Calculated properties

zinc-blende GaSb, biaxial ε∥ = +2%, (110) plane / GGA-PBEsol / transverse sound velocity vt of the polycrystalline aggregate: 2.365 km s⁻¹ / Debye temperature from elastic constants: 252.7 K [experiment: unstrained GaSb (F-43m): transverse speed of sound 2.52 km/s, Debye temperature 265 K]
TaTi2B6 (space group R-3m) / GGA-PBE / transverse sound velocity vt of the polycrystalline aggregate: 5.866 km s⁻¹ / Debye temperature from elastic constants: 929.6 K
Sc3RhAu2 (space group P-3m1) / PET-OMAD-S (machine-learned potential) / transverse sound velocity vt of the polycrystalline aggregate: 2.079 km s⁻¹ / Debye temperature from elastic constants: 265.3 K
Ti6AlInC2 (space group Fm-3m) / PET-MAD-S 1.6 (machine-learned potential) / transverse sound velocity vt of the polycrystalline aggregate: 3.790 km s⁻¹ / Debye temperature from elastic constants: 512.7 K
zinc-blende CdS (space group F-43m) / GGA-PBEsol / transverse sound velocity vt of the polycrystalline aggregate: 1.912 km s⁻¹ / Debye temperature from elastic constants: 220.0 K [experiment: CdS (P63mc): Debye temperature 215 K (from elastic constants, low-temperature limit, T = 0); CdS (hexagonal, point group 6mm, P63mc): transverse speed of sound 1800 m/s (single crystal, shear mode)]
K4ZnAsP (space group R3m) / GGA-PBEsol / transverse sound velocity vt of the polycrystalline aggregate: 1.921 km s⁻¹ / Debye temperature from elastic constants: 196.1 K
BaSrNBr (space group P2/m) / PET-OMAD-S (machine-learned potential) / transverse sound velocity vt of the polycrystalline aggregate: 2.065 km s⁻¹ / Debye temperature from elastic constants: 230.2 K
GaAlN2 (space group R-3m), ε_[0001] = +0.8%, uniaxial / GGA-PBEsol / transverse sound velocity vt of the polycrystalline aggregate: 5.492 km s⁻¹ / Debye temperature from elastic constants: 871.9 K